Simulation summary

According to r2SCAN+rVV10, Sn2WO4 (Pnc2, No. 30) has a net moment of 0.00 μB per atom.
At the DFT (r2SCAN) level, Cu2BeBr4 (I-42m, No. 121) shows a calculated least direct gap of 2.32 eV.